Gd2O3(110) [Ia-3] covered by Ni3Se2(10-11) [R32]; r²SCAN+rVV10 (remark: this method failed a lab check: work of separation); separation work: 0.858 J/m2